Crystal & Space group & Theory & Remark & Result \\
\hline
SbTe3 & R-3m & r2SCAN+rVV10 & - & total magnetic moment 0.00 μB per formula unit \\
Nb4P3 & I-43d & r2SCAN & - & magnetic moment 0.00 μB/formula unit \\
Mg2ScCl6 & P-1 & r2SCAN+rVV10 & - & magnetic moment per formula unit 1.00 μB \\
Eu2CoRhN2 & Pmmm & r2SCAN & - & magnetic moment 11.50 μB per formula unit \\
MnTeF & P3m1 & r2SCAN+rVV10 & not the ground state & total magnetic moment per formula unit 4.43 μB \\
ZnMnTe2 & P312 & PBE & not the ground state & magnetic moment 4.45 μB per formula unit \\
Cs2HgPdF6 & I4/mmm & r2SCAN+rVV10 & - & net moment per formula unit 0.00 μB \\
RuSi & Pnma & PBEsol & - & net magnetic moment 0.00 μB per formula unit \\
CdZn3O4 & P-4m2 & HSE06 & - & net magnetic moment 0.00 μB per formula unit \\
NaHSe & P21/m & r2SCAN & - & magnetic moment 0.00 μB per formula unit \\
Ti2MnIn & P4/mmm & r2SCAN & - & magnetic moment 0.00 μB/formula unit \\
La6GaSb2 & P-62m & r2SCAN+rVV10 & - & total magnetic moment per formula unit 6.3 μB \\
Tl3Si26 & R3m & r2SCAN+rVV10 & - & total magnetic moment 0.00 μB per formula unit \\
Ca3Tl2Pb7H4 & P4/mmm & r2SCAN+rVV10 & - & net moment 0.00 μB per formula unit \\
ScVNiAl & F-43m & PBE & - & net magnetic moment 3.01 μB per formula unit \\
Sm3Cu4Sn4 & Immm & r2SCAN & 4f moments left out & net magnetic moment 0.00 μB/formula unit \\